Q: What does PET-OMat-S (machine-learned potential) give for Cd3ZnSe3Te [Cm]?
A: The unit cell volume is 476.7 Å³ and the number of formula units Z is 2.

Task: estimate the PET-OMat-S (machine-learned potential) result for intermetallic Ag3LiCd2 [P-3m1, no. 164].
Answer: unit cell volume 111.7 Å³ and number of atoms in the cell 6

Q: What does r2SCAN give for intermetallic ZrCu5 [F-43m, no. 216]?
A: The unit cell volume (Z = 4) is 317.5 Å³ and the volume per atom is 13.23 Å³.

Q: What does PBEsol give for the gold chromium selenide AuCrSe2 [R3m, no. 160]?
A: The unit cell volume (hexagonal axes, Z = 3) is 241.1 Å³.

Task: estimate the r2SCAN result for the lutetium aluminum boride Lu2Al47B98 [P6/m, no. 175].
Answer: unit cell volume 1260 Å³, number of atoms in the cell 147 and volume per atom 8.570 Å³

Q: What does SevenNet-0 (machine-learned potential) give for cubic SrHfO3 [Pm-3m]?
A: The unit cell volume (Z = 1) is 71.02 Å³.

Q: What does HSE06 give for intermetallic WNb [P21/m, no. 11]?
A: The unit cell volume is 66.39 Å³ and the number of atoms in the cell is 4.

Q: What does r2SCAN give for intermetallic IrCu3 [P2/c, no. 13]?
A: The unit cell volume (Z = 2) is 98.64 Å³ and the volume per atom is 12.33 Å³.

Task: estimate the r2SCAN result for intermetallic W2OsAl2 [I4/mmm, no. 139].
Answer: unit cell volume (10 atoms) 148.0 Å³

Task: estimate the LDA result for InGaPAs [P3m1, no. 156].
Answer: unit cell volume 94.16 Å³, number of formula units Z 1 and volume per atom 23.54 Å³

Task: estimate the PBE0+SOC result for InAl7As5P3 [R3m].
Answer: unit cell volume (hexagonal axes) 1084 Å³ and number of formula units Z 3

Task: estimate the PBE result for InGa2PAs2 [P3m1, no. 156].
Answer: unit cell volume (Z = 1) 147.9 Å³ and volume per atom 24.65 Å³

Q: What does PBEsol give for the francium ruthenium fluoride FrRuF6 [R-3, no. 148] (remark: doubtful)?
A: The unit cell volume (hexagonal axes, Z = 3) is 456.7 Å³.

Q: What does r2SCAN give for the hafnium titanium platinum antimonide Hf2TiPt4Sb4 [I-42m, no. 121]?
A: The unit cell volume (Z = 2) is 492.4 Å³ and the volume per atom is 22.38 Å³.

Q: What does SOGGA give for ordered PbSnS1.5Se0.5 [Pm, no. 6]?
A: The unit cell volume is 199.0 Å³ and the number of atoms in the cell is 8.

Task: estimate the r²SCAN+U result for the beryllium cobalt fluoride BeCoF6 [R-3, no. 148].
Answer: unit cell volume (hexagonal axes) 223.9 Å³ and number of atoms in the cell 24

Q: What does rigid-ion Morse (force field) give for CaZnO2 [P3m1]?
A: The unit cell volume (4 atoms) is 59.89 Å³.

Q: What does SevenNet-l3i5 (machine-learned potential) give for Sr2Zr2SSe5 [Amm2]?
A: The unit cell volume (20 atoms) is 554.6 Å³ and the volume per atom is 27.73 Å³.

Q: What does PBEsol give for the strontium manganese cadmium phosphide SrMnCdP [P4/nmm, no. 129]?
A: The unit cell volume (Z = 2) is 170.5 Å³ and the volume per atom is 21.31 Å³.

Q: What does PBE+D3(BJ) give for ordered In0.6Al0.4As0.6Sb0.4 [R3m, no. 160]?
A: The unit cell volume (hexagonal axes, 30 atoms) is 873.3 Å³.

Task: estimate the rMS-RPBEl result for the niobium cobalt nickel silicide NbCoNiSi2 [F222, no. 22] (remark: doubtful).
Answer: unit cell volume 254.9 Å³, number of formula units Z 4 and volume per atom 12.74 Å³

Task: estimate the PET-OMat-S (machine-learned potential) result for L12-ordered Fe3Pd.
Answer: unit cell volume 51.71 Å³ and number of formula units Z 1

Task: estimate the SevenNet-0 (machine-learned potential) result for the hafnium zirconium titanium oxide Hf2ZrTiO8 [P-42m, no. 111].
Answer: unit cell volume 132.0 Å³ and number of formula units Z 1

Q: What does optB86b-vdW give for intermetallic NiSn [P63/mmc, no. 194]?
A: The unit cell volume (Z = 2) is 68.65 Å³.